DFT results

Within r2SCAN, cubic NiGa$_{2}$ (space group Fm-3m) is found to have a G of 44.0 GPa, a Young's modulus of elasticity of 118 GPa, a Poisson's ratio (μ) of 0.34, a ρ of 7.39 g cm⁻³, a hydrostatic bulk modulus of 123 GPa and a universal anisotropy of 0.10.

orthorhombic Cd$_{3}$SeS$_{2}$ (space group Fdd2) was studied in r2SCAN+rVV10, where its G equals 16 GPa and its Young's modulus of elasticity equals 43 GPa.

Within r2SCAN, cubic BiRhS (space group P2$_{1}$3) is found to have a G of 67.4 GPa, a Young's modulus of elasticity of 170 GPa, a Poisson's ratio (μ) of 0.26, a ρ of 9.67 g cm⁻³, a hydrostatic bulk modulus of 119 GPa and a universal anisotropy of 0.17. Experimentally, BiRhS (P213) has a density of 9.88 g/cm³ (pyrite-type derivative, 298 K, X-ray density).

Within r2SCAN, rhombohedral La$_{3}$ScO$_{6}$ (space group R-3) is found to have a G of 45 GPa and a Young's modulus of elasticity of 122 GPa.